Calculated properties

When W₄Ir₂PtAg (Pmm2) is calculated with vdW-DF-C09, the density of states within about 0.4 eV of the Fermi level is 0.548 states/eV per atom.

We ran DFT-r2SCAN on Sr₃CaMn₂O₅S₂ (I-4m2) and found that its energy of formation is -2.50 eV/atom.

When the (131) face of Sr₅CaTe₆ (C2/m) (Sr₅CaTe₆-terminated, with Sr₅CaTe₆ beneath, from the bulk band edges) is calculated with DFT-HSE06, the surface electron affinity is 2.46 eV.

When PtGaAl (F-43m) is calculated with DFT-r2SCAN, the states at the Fermi level is 0.36 per eV per atom.

When ordered K₀.₅Li₀.₅Se (I-42d) is calculated with r2SCAN+rVV10, the interband ε2 (3 eV) is 1.5 and the interband ε2 (5 eV) is 1.4.

When KBa₂ReO₆ (P2₁/c) is calculated with DFT-r2SCAN, the hole mass (along b) is 3.9 m_e, the hole mass (at 10° from a) is 10 m_e and the hole mass (at 10° from the normal to the ab plane) is 20 m_e.

When Cu₃ScTe₃ (R-3) is calculated with DFT-r2SCAN, the volume is 22.6 Å³/atom.

We ran r2SCAN+U+rVV10 on MnAl(HPO₄)₂(OH)·6H₂O (P-1) and found that its bulk over shear modulus is 1.75, its longitudinal sound speed is 5.84 km/s, its transverse sound speed is 3.33 km/s, its mean sound speed is 3.70 km/s, its Debye temperature is 540 K and its minimum lattice thermal conductivity is 1.7 W/(m K).

We ran DFT-PBEsol on a neutral Pt vacancy defect (Vac_Pt) (site 2 of 4) in Pt₇Cu₄ (P-1) (33 atoms per supercell) and found that its density of states within about 0.4 eV of the Fermi level is 0.915 states/eV per atom.

We ran DFT-r2SCAN on V₃Si₂ (P4/mbm) and found that its unscreened plasma energy of free electrons is 2.65 eV, its least unscreened plasma energy over polarisations is 2.60 eV, its lowest plasmon is 20.83 eV, its sunlight absorbed by an opaque piece is 44 %, its daylight through a 10 nm film is 23 % and its width of hyperbolic range is 0.00 eV.

When NbCo₄Zn (F-43m) is calculated with DFT-r2SCAN, the wavelength (dip in reflectance) is 500 nm and the reflectance (dip in reflectance) is 51 %.

When Li4PdSnO6 (C2) is calculated with r2SCAN shifted to the HSE06 gap, the refractive index at 589 nm (perpendicular to the ab plane) is 2.14, the refractive index at 589 nm (along a) is 2.25 and the refractive index at 589 nm (along b) is 2.26.

We ran DFT-PBEsol on Fe3PtNi4 (Pmmm) (+1% uniaxial strain along [100]) and found that its volume is 11.5 Å³/atom.

We ran DFT-HSE06 on PbCd(CO₃)₂ (R-3) and found that its calculated least direct gap is 5.38 eV, its calculated band gap with spin-orbit coupling is 4.77 eV and its calculated least direct gap with spin-orbit coupling is 4.99 eV.

When HfO₂ covered by crystalline Mo₃WN₄, with 2 interfacial O atoms per nm² is calculated with r2SCAN with HSE06 band edges (remark: a learned potential made the glass; doubtful), the hole barrier is 3.527 eV.

We ran rVV10 on InSb₃Se₂Te₄ (R3m) (with the lattice vectors of BiSb₃Se₂Te₄) and found that its lowest optical phonon at the zone centre (negative if imaginary) is 14.35 cm⁻¹.